α-quartz silicon(IV) oxide, sodium interstitial next to sulfur substituting for oxygen
functional: hybrid DFT (HSE06)
M_tot (q = 0): 1 μB
M_tot (q = -1): 0 μB

cubic gallium monoarsenide, vacant arsenic site next to selenium substituting for arsenic
functional: hybrid DFT (HSE06)
remark: the host may rearrange around Se_As–v_As(0); Se_As–v_As can rearrange into a lower defect
M_tot (q = 0): 0 μB

4H-carborundum (P6_3mc), phosphorus substituting for carbon next to boron substituting for silicon
functional: hybrid DFT (HSE06)
remark: B_Si–P_C(0) can rearrange into a lower defect
M_tot (q = 0): 0 μB

ordered Hf0.5Zr0.5O2 (Pc), titanium substituting for hafnium, atomically ordered alloy
functional: hybrid DFT (HSE06)
M_tot (q = +1): 1 μB
M_tot (q = 0): 0 μB
M_tot (q = -1): 1 μB
M_tot (q = -2): 2 μB